First-principles data

compound, space group, case, method, result
Na(H3PO4)(HSO4), "P2_1, #4", -, r2SCAN+rVV10, electron effective mass 0.53 m_e
C14H12O3, "P-1, #2", -, HSE06 hybrid DFT, theoretical least direct gap 3.93 eV; theoretical band gap with spin-orbit coupling 3.90 eV
GeSbTe3, "R-3, #148", -, r2SCAN+rVV10, hole mass (in the ab plane) 0.49 m_e; hole mass (along c) 0.39 m_e
Pb6SSeTe4, "Cm, #8", -3% biaxial strain in the (100) plane, GFN1-xTB (tight binding), "energy relative to the unstrained cell 26.15 meV/atom; mean in-plane stress, positive in tension -3.246 GPa"
La2SbN, "Pnma, #62", Mössbauer signal from 121Sb nuclei, r2SCAN+rVV10, isomer shift against InSb (Sb) 1.06 mm/s; quadrupole coupling (Sb) -3.76 mm/s; field gradient Vzz (Sb) 8.57 ×10²¹ V/m²; field gradient's asymmetry (Sb) 0.31
SrCaBiSbO6, P222, -, r2SCAN meta-GGA, distance to the next valence band 0.01 eV
Ag2MoO4, "Fd-3m, #227", -, r2SCAN meta-GGA, bulk modulus 85 GPa
Sr4Ca4Mg, I4/mmm, -, r2SCAN meta-GGA, shear modulus 5.3 GPa; Young's modulus 14.2 GPa; Poisson ratio 0.34; density 2.16 g/cm³; hydrostatic bulk modulus 15.1 GPa; universal anisotropy index 12
LiMnAlO4, Imma, -, r2SCAN+U, electron effective mass 1.60 m_e
TiMnP, "Pnma, #62", -, r2SCAN meta-GGA, shear modulus 123 GPa; Young's modulus 295 GPa; Poisson ratio 0.20; density 5.73 g/cm³; hydrostatic bulk modulus 165 GPa; universal anisotropy index 0.23
Ca2Bi3, "Immm, #71", -, r2SCAN+rVV10, "electrons per atom (filled shells, Bi 6s) 1.9; band centre from the Fermi level (filled shells, Bi 6s) -10.68 eV; electrons per atom (filled shells, Bi 6p) 3.9; band centre from the Fermi level (filled shells, Bi 6p) -2.22 eV"
Mn(NH3)2I2, "C2/m, #12", -, HSE06 hybrid DFT, sizes of the largest moments within atomic spheres (Mn) 4.21 μB